At the PBE+D3(BJ) level, ordered Hf0.5Zr0.5Cl4 [P2] (remark: doubtful) shows a volume of the unit cell (10 atoms) of 274.1 Å³.

According to r2SCAN, the Mg-Sc-Rh compound MgSc2Rh [P4/mmm] has a unit cell volume (Z = 1) of 79.90 Å³.

At the rev-vdW-DF2 level, tin zinc oxide (SnZnO2) [P4/nmm] shows a volume of the conventional unit cell (8 atoms) of 120.9 Å³.

According to PBEsol, B1 ScN has a volume of the conventional unit cell of 89.07 Å³ and a number of atoms in the cell of 8.